Simulation summary

[r²SCAN+D3(BJ)] RbMgRhCl₆ (P312, No. 149): volume = 27.6 Å³/atom
[DFT (r2SCAN)] BaMn3Co8Sn3As2 (P4/mmm): volume = 15.4 Å³/atom
[DFT (r2SCAN)] RaMgGe (P4/nmm, No. 129): 4s-projected electron count per Ge site in the occupied bands = 1.8, centre of gravity of the occupied Ge 4s states with respect to the Fermi energy = -7.94 eV, 4p-projected electron count per Ge site in the occupied bands = 4.4, centre of gravity of the occupied Ge 4p states with respect to the Fermi energy = -1.73 eV
[DFT (r2SCAN)] ordered ScIn₁.₅Al₀.₅ (Cmmm, No. 65): volume = 21.4 Å³/atom